Computed values

Crystal	Space group	Functional	Result
Ba3SrSeTe3	Amm2	PET-OMAD-S (machine-learned potential)	unit cell volume 620.9 Å³; number of atoms in the cell 16
In2Ga2Sb3As	C2	HSE06	unit cell volume 482.8 Å³; number of atoms in the cell 16
infinite-layer CaCuO2	-	r²SCANh	unit cell volume 46.40 Å³; number of atoms in the cell 4; volume per atom 11.60 Å³
YScO3	P63/mmc	LAK	unit cell volume (10 atoms) 139.1 Å³
BaPbTi3O8	Cm	r²SCAN	unit cell volume 374.7 Å³; number of formula units Z 2
ZnHgO2	C2/c	optPBE-vdW	unit cell volume 225.2 Å³; number of formula units Z 4
ordered Ga0.8Al0.2As	Imm2	MACE-MPA-0 (machine-learned potential)	unit cell volume 471.6 Å³; number of atoms in the cell 20
MgZr4InC2	P-6m2	r²SCAN	unit cell volume (8 atoms) 150.2 Å³
Mg3Au4Al	I4/mmm	PBEsol	unit cell volume (16 atoms) 270.2 Å³; volume per atom 16.89 Å³
Ba4BiTe2I	I4/mmm	LDA	unit cell volume 662.5 Å³; number of atoms in the cell 16; volume per atom 41.41 Å³
Ca6GeO8	Fm-3m	PBEsol	unit cell volume (60 atoms) 820.1 Å³
Ni2ZnCu	Fm-3m	PET-OMat-S (machine-learned potential)	unit cell volume 185.4 Å³; number of atoms in the cell 16
CsCl-type ScCd	-	PBEsol	unit cell volume (Z = 1) 42.14 Å³; volume per atom 21.07 Å³
RuO3	R-3c	MACE-MPA-0 (machine-learned potential)	unit cell volume (hexagonal axes) 269.3 Å³; number of formula units Z 6
ordered Si0.5Sn0.25Ge0.25	P31m	LDA	unit cell volume 276.8 Å³; number of atoms in the cell 12
MgNi2O4	I41/amd	r²SCAN	unit cell volume (28 atoms) 276.9 Å³
C12H9NOS2	P21/c	HSE06+D3	unit cell volume (Z = 4) 1107 Å³
MgLaAg2Zn2	P-3m1	PBEsol	unit cell volume 121.4 Å³; number of formula units Z 1
Th3CdN	Pm-3m	r²SCAN	unit cell volume 125.4 Å³; number of formula units Z 1
ReN2	Fd-3m	r²SCAN	unit cell volume (24 atoms) 591.1 Å³
InGaSe2	R-3m	r²SCAN	unit cell volume (hexagonal axes) 285.6 Å³; number of formula units Z 3
Sr6AsN	C2/m	LDA	unit cell volume (16 atoms) 559.1 Å³
In2Ge	P-3m1	r²SCAN	unit cell volume 1732 Å³; number of formula units Z 22; volume per atom 26.25 Å³
SrClBr	P21/m	r²SCAN	unit cell volume (6 atoms) 197.2 Å³; volume per atom 32.86 Å³